First-principles data

## monoclinic K2CoI4 (P21/m, #11)
r²SCAN+U+rVV10 results
distance to the next valence band of its spin: 0.02 eV

## orthorhombic KMnPuSe3 (Cmcm, #63)
r²SCAN+rVV10 results
distance to the next valence band of its spin: 0.00 eV

## monoclinic Na3FeIn2O6 (C2/m, #12)
r²SCAN+U results
distance to the next valence band of its spin: 0.01 eV

## Ni2CrO2(BO3) ludwigite
r²SCAN+U results
distance to the next valence band of its spin: 0.27 eV